| Formula | Space group | Method | Normalized first moment of the occupied Te 5p projected density of states about E$_{F}$ [eV] |
|---|---|---|---|
| Ta$_{2}$AlTe$_{4}$ | No. 14 | r2SCAN+rVV10 | -3.01 |